Calculated properties

monoclinic FeOP in P21/c by TASK (remark: another spin order may be lower) -> total spin moment per formula unit 1.00 μB
LiBaLuO3 in Cmcm by r2SCAN+rVV10 -> total spin moment per formula unit 0.00 μB
Zn3CrS4 in P-43m by r2SCAN (remark: the magnetic order is undecided) -> total spin moment per formula unit 4.0 μB
tetragonal niobium technetium rhodium arsenide (Nb2TcRhAs2) in P-4m2 by r2SCAN -> total spin moment per formula unit 0.00 μB
dugganite-type O14Pb3TeV2Zn3 by r2SCAN -> total spin moment per formula unit 0.00 μB
cubic Ta3CrRu4 intermetallic in Im-3m by PBEsol+SOC (remark: another spin order may be lower) -> total spin moment per formula unit 3.87 μB
tetragonal scandium hafnium nitride (Sc4Hf3N8) in I4/mmm by r2SCAN -> total spin moment per formula unit 0.00 μB
monoclinic strontium lanthanum oxide (Sr2La2O5) in C2/m by r2SCAN -> total spin moment per formula unit 0.00 μB
tetragonal PrSbTe in P4/nmm by PBE (remark: other calculations of this phase find no net moment) -> total spin moment per formula unit 1.94 μB
La3Ir3O11 in Pn-3 by r2SCAN (remark: the magnetic order is undecided) -> total spin moment per formula unit 0.00 μB
orthorhombic silver selenide (Ag2Se) in Pnma by r2SCAN -> total spin moment per formula unit 0.00 μB
orthorhombic rubidium manganese chloride (Rb2MnCl5) in Cmc21 by r2SCAN+U -> total spin moment per formula unit 4.0 μB